Computed values

According to r2SCAN+U, SnVO4 (P-1, #2) has a unit-cell volume of 129.8 Å³ and a number of atoms in the cell of 12.
At the r²SCAN level, La3SbN (P63/mmc, #194) shows a unit cell volume (10 atoms) of 261.7 Å³.
According to HSE, BaIrRhB2 (I-4m2) has a volume of the conventional unit cell (Z = 2) of 175.2 Å³.
According to r2SCAN+rVV10, CsRb2Tl3Cl6 (C2/m) has a unit-cell volume (Z = 2) of 830.4 Å³.
At the PET-OMAD-S (machine-learned potential) level, RhNiAl2 (Fm-3m, #225) shows a unit cell volume (16 atoms) of 200.3 Å³.
At the GGA-PBE level, HfTi3O8 (Immm) shows a unit-cell volume of 536.9 Å³ and a number of formula units Z of 4.
At the MACE-MPA-0 (machine-learned potential) level, La4Al3GaO12 (P-1, #2) shows a cell volume V of 228.3 Å³ and a number of atoms in the cell of 20.
According to r²SCAN, Ag6BiSbO8 (R3, #146) has a conventional cell volume (hexagonal axes) of 701.6 Å³ and a number of atoms in the cell of 48.